* Y2NiSnSe6 (space group P21/c): r2SCAN+rVV10 conventional cell volume 869.6 Å³, number of atoms in the cell 40